DFT results

Formula; Space group; Functional; Result
Nb₄O₁₀Rb; P2₁/c; r2SCAN; "volume of the unit cell 1018 Å³; number of formula units Z 4"
ScBN2; P3m1; PBEsol; "volume of the unit cell 39.97 Å³; number of atoms in the cell 4"
TaReMoP3; Amm2; PET-OMat-S (machine-learned potential); "volume of the unit cell (Z = 2) 178.2 Å³; volume per atom 14.85 Å³"
Sn3Si2; R3m; HSE06; "volume of the unit cell (hexagonal axes, 30 atoms) 857.5 Å³; volume per atom 28.58 Å³"